Zn2SiSe4 [I-42m], (101) face / r2SCAN+rVV10 / surface energy per unit area: 0.44 J/m²
Zn3(AsO4)2 [P21/c], substitutional N impurity at the O site, site 4e at 0.18 0.63 0.75 / r2SCAN with HSE06 band edges / zero-phonon line energy E_ZPL for capture of a hole by the defect with charge -1: 2.50 eV
PdPt2Zn [P21/m] / r²SCAN / Pd-4d N(EF) per eV per Pd atom: 0.64 / Pt-5d N(EF) per eV per Pt atom: 0.95 / Zn-3d N(EF) per eV per Zn atom: 0.013
In5P3Te3 [Pmm2] / HSE / calculated lowest direct bandgap: 0.31 eV / calculated band gap in the presence of spin-orbit coupling: 0.29 eV / calculated minimum direct band gap with spin-orbit coupling: 0.29 eV